Computed values

| crystal | space group | method | remark | result |
|---|---|---|---|---|
| CrRuFe2P4 | Pm, monoclinic | r2SCAN | doubtful; another spin order may be lower | magnetic moment per formula unit 2.22 μB |
| Zr3VN4 | Pm-3m, cubic | PW91 | - | net moment 0.00 μB/formula unit |
| AuCu3-type ScGa3 | - | PBE | - | total magnetic moment 0.00 μB per formula unit |
| HfRu3Be2Al6 | P6/mmm, hexagonal | r2SCAN | - | magnetic moment per formula unit 0.00 μB |